Calculated properties

DFT-LDA predicts that Pb4ZnS5 (I4) has a directional harmonic mean hole mass ⟨1/m_h*⟩⁻¹ of 0.397 m_0.
r2SCAN+rVV10 predicts that C4H8N2O2Se (P-1) (+1.5% [010] uniaxial strain) (remark: doubtful) has a directional harmonic mean hole mass ⟨1/m_h*⟩⁻¹ of 3.656 m_0.
GLLB-SC predicts that Pb2CN2BrCl (Cm) has a directional harmonic mean hole mass ⟨1/m_h*⟩⁻¹ of 0.713 m_0.
rev-vdW-DF2 predicts that CaAlGaSe4 (Ama2) (remark: doubtful) has a directional harmonic mean hole mass ⟨1/m_h*⟩⁻¹ of 0.608 m_0.